| Formula | Symmetry | Method | Total magnetic moment per formula unit [μB] |
|---|---|---|---|
| triclinic CMn2O6Pb | P1, #1 | r2SCAN+rVV10 | 1.0 |
| monoclinic Gd2NiO6Sn | P21/c, #14 | r2SCAN meta-GGA | 0.00 |
| orthorhombic Cl2OV | Imm2, #44 | r2SCAN+U | 0.00 |
| rhombohedral IrNb2PtSn2 | R3m, #160 | DFT-LDA | 0.00 |
| CrPd6Ag | P4/mmm | r2SCAN meta-GGA | 0.00 |
| hexagonal MoSb2Ti6 | P-62m, #189 | r2SCAN meta-GGA | 0.00 |
| B2 CoSi | - | DFT (PBEsol) | 0.53 |
| FeSbSe | P21/c | rev-vdW-DF2 | 0.00 |